- BaSrCuGa [R3m, no. 160]: PBEsol elastic stiffness constant C13 8.62 GPa, elastic stiffness constant C33 20.03 GPa, elastic stiffness constant C44 3.35 GPa, polarization-averaged intraband plasma energy 2.438 eV, intraband plasma frequency ω_p (E ∥ ab) 2.556 eV, mean ρ_0 × λ over crystal directions 32.34 10⁻¹⁶ Ω m²